Ti2PbSi3 (Pmmn) was studied in phonons alone in PBEsol, at 300 K, where its electron mean free path λ (300 K) equals 6.6 nm.